First-principles data

| Crystal | Symmetry | Theory | Result |
|---|---|---|---|
| Sr4AsBiO | I4mm | DFT-HSE06 | conventional cell volume (Z = 2) 418.3 Å³ |
| ScBr2I | Cmcm | DFT-PBEsol | conventional cell volume 510.3 Å³; number of atoms in the cell 16 |
| CoPtPd2 | Pmm2 | DFT-r2SCAN | conventional cell volume (Z = 1) 56.86 Å³ |
| Rb3GaSe3 | C2/m | r²SCAN+rVV10 | conventional cell volume (28 atoms) 970.2 Å³ |